DFT results

formula	space group	functional	hull distance [meV/atom]	ρ [g/cc]	spin-orbit-corrected formation energy per atom [eV atom⁻¹]
ZnMnSnF6	P-31c	r2SCAN+U	60	4.49	-2.595